Computed values

Formula, Space group, Theory, Heat of formation [eV per atom]
KMo₂Br₁₁, "P1̄, #2", r2SCAN+U+rVV10, -0.7
Mo₆Fe₇, "R3̄m, #166", r2SCAN, 0.1